Calculations on cubic Hf3Ni3Sb2As2 in I2_13, No. 199 with DFT-r2SCAN yield a net spin moment of 0.00 Bohr magnetons per atom.